Simulation summary

Task: estimate the DFT (r2SCAN) result for Mg<sub>4</sub>IrPtIn<sub>2</sub> (P-6m2, #187).
Answer: unit cell volume (8 atoms) 155.3 Å³

Q: What does DFT-PBEsol give for MnCo<sub>2</sub>Ni<sub>4</sub>Pt (Fmm2, #42)?
A: The unit cell volume (Z = 4) is 363.2 Å³.

Task: estimate the DFT-PBEsol result for CdSiN<sub>2</sub> (I-42d, #122).
Answer: unit cell volume (Z = 4) 187.2 Å³

Q: What does DFT-PBEsol give for TaTiSi<sub>2</sub> (P2<sub>1</sub>/m, #11)?
A: The unit cell volume is 118.2 Å³ and the number of formula units Z is 2.

Task: estimate the DFT (r2SCAN) result for TiMnCo<sub>2</sub>Ir<sub>2</sub>Al<sub>2</sub> (P-4m2, #115).
Answer: unit cell volume (8 atoms) 104.6 Å³

Q: What does optB86b-vdW give for CaAgBr<sub>3</sub> (R-3, #148)?
A: The unit cell volume (hexagonal axes, Z = 6) is 874.5 Å³.

Q: What does r2SCAN+rVV10 give for Cs2BiCuBr6 (Fm-3m)?
A: The unit cell volume (Z = 4) is 1314 Å³.

Q: What does DFT (r2SCAN) give for Ga<sub>2</sub>TaSbO<sub>8</sub> (C2/c, #15)?
A: The unit cell volume (48 atoms) is 509.8 Å³.